Computed values

crystal  space group  method  result
Nb₇Ta  I4/mmm  DFT-PBEsol  unit-cell volume 280.5 Å³; number of formula units Z 2; volume per atom 17.53 Å³
GaPdRhNi  F4̄3m  DFT-PBEsol  unit-cell volume (16 atoms) 208.2 Å³
Sn₃BeO₇  P6₃  DFT-r2SCAN  unit-cell volume 253.2 Å³; number of atoms in the cell 22; volume per atom 11.51 Å³
InSbSe₃  P2₁/m  r2SCAN+rVV10  unit-cell volume 265.9 Å³; number of atoms in the cell 10
AlZrGe  I4/mmm  DFT-r2SCAN  unit-cell volume (12 atoms) 214.6 Å³
Ti3TaIn2C2  P3m1  PET-MAD-S 1.6 (machine-learned potential)  unit-cell volume (Z = 1) 120.6 Å³
CrKTe₂  R3̄m  rMS-RPBEl  unit-cell volume (hexagonal axes) 367.2 Å³; number of atoms in the cell 12; volume per atom 30.60 Å³
IrRu  P3̄m1  DFT-r2SCAN  unit-cell volume (4 atoms) 55.75 Å³
GaAlAsBi  Pmm2  rSCAN  unit-cell volume (Z = 1) 109.4 Å³
SnO₂  P2₁/c  DFT-r2SCAN  unit-cell volume 286.6 Å³; number of atoms in the cell 24; volume per atom 11.94 Å³
HgGd  Pm3̄m  DFT-r2SCAN  unit-cell volume 51.92 Å³; number of atoms in the cell 2; volume per atom 25.96 Å³
Ti₂AlLiO₆  P4/mmm  DFT-PBEsol  unit-cell volume 108.3 Å³; number of formula units Z 1
Sr2AlNbO6  Fm-3m  r2SCAN+D3  unit-cell volume (40 atoms) 468.0 Å³; volume per atom 11.70 Å³
Ba2Sr3GaAl5  P-6m2  DFT-r2SCAN  unit-cell volume (Z = 1) 328.8 Å³
PtTiSi  F4̄3m  DFT (LDA)  unit-cell volume 195.4 Å³; number of atoms in the cell 12
ZnNi₄Zr  F4̄3m  DFT-r2SCAN  unit-cell volume 302.4 Å³; number of formula units Z 4; volume per atom 12.60 Å³
Cd₂Ge₂BiAs₃  C2  DFT-HSE06  unit-cell volume 438.6 Å³; number of formula units Z 2
CoLiC₄O₄  I4̄m2  DFT-r2SCAN  unit-cell volume (20 atoms) 263.2 Å³
Cs3TeO4Cl  P-43m  DFT-r2SCAN  unit-cell volume 273.2 Å³; number of formula units Z 1; volume per atom 30.36 Å³
AgCaSrSb  F4̄3m  DFT-HSE06  unit-cell volume 470.7 Å³; number of atoms in the cell 16
In3AlN4  Pm  SevenNet-l3i5+D3(BJ) (machine-learned potential)  unit-cell volume 114.4 Å³; number of formula units Z 1
CClN  Pmmn  rVV10  unit-cell volume 113.7 Å³; number of atoms in the cell 6
CsRb2ScP2O8  P-3m1  r2SCAN+D3(BJ)-ATM  unit-cell volume (Z = 1) 214.7 Å³
GaY₂SbO₇  Imma  DFT-r2SCAN  unit-cell volume 528.9 Å³; number of atoms in the cell 44; volume per atom 12.02 Å³
Al₃Cu₂Mn  P4/mmm  DFT-r2SCAN  unit-cell volume (6 atoms) 78.90 Å³
layered antiperovskite Li₇O₂Br₃  I4/mmm  r2SCAN0  unit-cell volume 328.8 Å³; number of formula units Z 2
Ni₂PtCoSi₄  Pm  DFT-PBEsol  unit-cell volume (8 atoms) 99.90 Å³
AlLaP₂O₆  R3̄m  r2SCAN+D4  unit-cell volume (hexagonal axes) 342.6 Å³; number of formula units Z 3; volume per atom 11.42 Å³
Ni₂PtPdGeSi  P4mm  SG4  unit-cell volume 77.27 Å³; number of formula units Z 1
Cu₂AlBa  R3m  SevenNet-l3i5 (machine-learned potential)  unit-cell volume (hexagonal axes, 12 atoms) 284.8 Å³
ordered Ca₃Mo₀.₅W₀.₅O₆  R3̄  DFT-r2SCAN  unit-cell volume (hexagonal axes) 837.4 Å³; number of atoms in the cell 60
Ir₂NbYSb₂  Pmn2₁  PET-MAD-S 1.6+D3(BJ) (machine-learned potential)  unit-cell volume 256.3 Å³; number of formula units Z 2